At the r²SCAN level, ErCr6Ge6 in Amm2, orthorhombic shows an elastic constant (C44) of 81.7 GPa, an elastic constant (C55) of 87.6 GPa and an elastic constant (C66) of 87.2 GPa.

According to r²SCAN, Sc3AsS2 in Immm has an elastic constant (C11) of 177 GPa, an elastic constant (C12) of 34.7 GPa, an elastic constant (C13) of 85.4 GPa, an elastic constant (C22) of 236 GPa, an elastic constant (C23) of 34.2 GPa and an elastic constant (C33) of 176 GPa.

At the r²SCAN level, Ba8IrAgAu2 in P2/m, monoclinic shows an elastic constant (C44) of 9.3 GPa, an elastic constant (C55) of 11.7 GPa, an elastic constant (C66) of 8.3 GPa, an elastic constant (C15) of 0.3 GPa and an elastic constant (C25) of -0.3 GPa.

According to r²SCAN, CsIn(HPO4)2 in P-1, triclinic has an elastic constant (C11) of 74.6 GPa, an elastic constant (C12) of 31.5 GPa, an elastic constant (C13) of 29.5 GPa, an elastic constant (C22) of 109 GPa, an elastic constant (C23) of 41.1 GPa and an elastic constant (C33) of 88.6 GPa.

At the r2SCAN+rVV10 level, ScSe2 in P-1, triclinic shows an elastic constant (C44) of 26.1 GPa, an elastic constant (C55) of 28.7 GPa, an elastic constant (C66) of 14.6 GPa, an elastic constant (C14) of 4.2 GPa, an elastic constant (C15) of 6.8 GPa and an elastic constant (C16) of -1.2 GPa.

According to r²SCAN, NiRh2Te4 in C2/m, monoclinic has an elastic constant (C46) of 3.7 GPa.

According to r2SCAN+rVV10, CdAlCl4 in P-1, triclinic has an elastic constant (C24) of -0.4 GPa, an elastic constant (C25) of 1.6 GPa, an elastic constant (C26) of 0.0 GPa, an elastic constant (C34) of -0.2 GPa, an elastic constant (C35) of -0.6 GPa and an elastic constant (C36) of -0.1 GPa.

At the r²SCAN level, YAgSeS in P21, monoclinic shows an elastic constant (C46) of 0.1 GPa.

At the r²SCAN level, SrZnSn(PO4)2 in P-1, triclinic shows an elastic constant (C11) of 94.5 GPa, an elastic constant (C12) of 34.2 GPa, an elastic constant (C13) of 27.1 GPa, an elastic constant (C22) of 75.0 GPa, an elastic constant (C23) of 27.4 GPa and an elastic constant (C33) of 76.0 GPa.

According to r²SCAN, Mn2WSe4 in P1, triclinic has an elastic constant (C24) of -0.5 GPa, an elastic constant (C25) of 1.2 GPa, an elastic constant (C26) of -2.4 GPa, an elastic constant (C34) of -5.0 GPa, an elastic constant (C35) of 0.3 GPa and an elastic constant (C36) of 1.7 GPa.

At the r2SCAN+rVV10 level, α-Cs2CdI4 in P21/m, monoclinic shows an elastic constant (C11) of 17.3 GPa, an elastic constant (C12) of 4.7 GPa, an elastic constant (C13) of 7.6 GPa, an elastic constant (C22) of 20.1 GPa, an elastic constant (C23) of 5.5 GPa and an elastic constant (C33) of 22.7 GPa.

According to r2SCAN+rVV10, EuAgBi in P63/mmc, hexagonal has an elastic constant (C11) of 111 GPa, an elastic constant (C12) of 50.8 GPa, an elastic constant (C13) of 26.2 GPa, an elastic constant (C33) of 43.1 GPa and an elastic constant (C44) of 28.3 GPa.

At the r²SCAN level, Nb6PtSb in Pm-3 shows an elastic constant (C11) of 315 GPa and an elastic constant (C12) of 119 GPa.

According to r²SCAN, Ca3UO6 in P21/c has an elastic constant (C11) of 189 GPa, an elastic constant (C12) of 77.7 GPa, an elastic constant (C13) of 73.7 GPa, an elastic constant (C22) of 221 GPa, an elastic constant (C23) of 75.2 GPa and an elastic constant (C33) of 160 GPa.

According to r²SCAN, Sr3Ag2In4 in C2/m, monoclinic has an elastic constant (C11) of 73.4 GPa, an elastic constant (C12) of 30.7 GPa, an elastic constant (C13) of 18.6 GPa, an elastic constant (C22) of 80.4 GPa, an elastic constant (C23) of 30.0 GPa and an elastic constant (C33) of 68.9 GPa.

At the r2SCAN+rVV10 level, Rb2AgNbSe4 in Fddd, orthorhombic shows an elastic constant (C11) of 60.7 GPa, an elastic constant (C12) of 13.2 GPa, an elastic constant (C13) of 10.4 GPa, an elastic constant (C22) of 26.8 GPa, an elastic constant (C23) of 10.2 GPa and an elastic constant (C33) of 30.5 GPa.

According to r2SCAN+rVV10, BiGeTe3 in C2/m, monoclinic has an elastic constant (C11) of 52.6 GPa, an elastic constant (C12) of 29.0 GPa, an elastic constant (C13) of 2.6 GPa, an elastic constant (C22) of 69.2 GPa, an elastic constant (C23) of 0.9 GPa and an elastic constant (C33) of 93.0 GPa.

According to r²SCAN, Ag2Te in P212121, orthorhombic has an elastic constant (C11) of 67.9 GPa, an elastic constant (C12) of 29.5 GPa, an elastic constant (C13) of 37.0 GPa, an elastic constant (C22) of 78.2 GPa, an elastic constant (C23) of 46.7 GPa and an elastic constant (C33) of 94.0 GPa.

According to r2SCAN+rVV10 and r2SCAN, AgCuAl2Te4 in I-4, tetragonal has an elastic constant (C11) of 73.1 GPa, an elastic constant (C12) of 44.0 GPa, an elastic constant (C13) of 46.1 GPa, an elastic constant (C33) of 72.2 GPa, an elastic constant (C44) of 28.7 GPa and an elastic constant (C66) of 29.1 GPa.

At the r²SCAN level, Ti2Rh in Cmcm, orthorhombic shows an elastic constant (C11) of 206 GPa, an elastic constant (C12) of 125 GPa, an elastic constant (C13) of 143 GPa, an elastic constant (C22) of 268 GPa, an elastic constant (C23) of 123 GPa and an elastic constant (C33) of 269 GPa.

According to r²SCAN, HfAgAu4 in C2/m, monoclinic has an elastic constant (C11) of 230 GPa, an elastic constant (C12) of 127 GPa, an elastic constant (C13) of 72.8 GPa, an elastic constant (C22) of 245 GPa, an elastic constant (C23) of 120 GPa and an elastic constant (C33) of 220 GPa.

According to r²SCAN, V2NiGe in P4/mmm, tetragonal has an elastic constant (C11) of 181 GPa, an elastic constant (C12) of 183 GPa, an elastic constant (C13) of 127 GPa, an elastic constant (C33) of 316 GPa, an elastic constant (C44) of 117 GPa and an elastic constant (C66) of 114 GPa.

At the r²SCAN level, Na2CoS2 in Ibam, orthorhombic shows an elastic constant (C11) of 51.0 GPa, an elastic constant (C12) of 35.4 GPa, an elastic constant (C13) of 24.8 GPa, an elastic constant (C22) of 63.4 GPa, an elastic constant (C23) of 21.7 GPa and an elastic constant (C33) of 58.8 GPa.

According to r²SCAN, ZrRhGa5 in P4/mmm, tetragonal has an elastic constant (C11) of 203 GPa, an elastic constant (C12) of 53.5 GPa, an elastic constant (C13) of 88.6 GPa, an elastic constant (C33) of 209 GPa, an elastic constant (C44) of 52.0 GPa and an elastic constant (C66) of 38.4 GPa.

According to r²SCAN, BaYIn in P4/nmm, tetragonal has an elastic constant (C11) of 55.2 GPa, an elastic constant (C12) of 7.0 GPa, an elastic constant (C13) of 23.1 GPa, an elastic constant (C33) of 49.4 GPa, an elastic constant (C44) of 11.6 GPa and an elastic constant (C66) of 24.1 GPa.

According to r²SCAN, Zr2Ru in Cmcm, orthorhombic has an elastic constant (C44) of 77.5 GPa, an elastic constant (C55) of 43.0 GPa and an elastic constant (C66) of 67.9 GPa.

According to r²SCAN, Na3Ca2TaO6 in Fddd, orthorhombic has an elastic constant (C44) of 66.4 GPa, an elastic constant (C55) of 49.2 GPa and an elastic constant (C66) of 72.6 GPa.

According to r²SCAN, SrZnIn3 in Cmcm, orthorhombic has an elastic constant (C11) of 79.1 GPa, an elastic constant (C12) of 30.9 GPa, an elastic constant (C13) of 24.3 GPa, an elastic constant (C22) of 96.1 GPa, an elastic constant (C23) of 30.7 GPa and an elastic constant (C33) of 77.4 GPa.

At the r²SCAN level, Ir2SnP in P21/c, monoclinic shows an elastic constant (C11) of 267 GPa, an elastic constant (C12) of 78.7 GPa, an elastic constant (C13) of 88.1 GPa, an elastic constant (C22) of 136 GPa, an elastic constant (C23) of 46.8 GPa and an elastic constant (C33) of 299 GPa.

At the r²SCAN level, Hf2N2S in P-3m1 shows an elastic constant (C11) of 308 GPa, an elastic constant (C12) of 151 GPa, an elastic constant (C13) of 101 GPa, an elastic constant (C33) of 284 GPa, an elastic constant (C44) of 100 GPa and an elastic constant (C14) of 26.1 GPa.

At the r2SCAN+rVV10 level, SbAsSe3 in Pnma shows an elastic constant (C44) of 13.9 GPa, an elastic constant (C55) of 11.6 GPa and an elastic constant (C66) of 33.2 GPa.

According to r2SCAN+rVV10, C11H8IN3O in P-1 has an elastic constant (C44) of 7.4 GPa, an elastic constant (C55) of 11.8 GPa, an elastic constant (C66) of 3.4 GPa, an elastic constant (C14) of -1.5 GPa, an elastic constant (C15) of 0.4 GPa and an elastic constant (C16) of -2.1 GPa.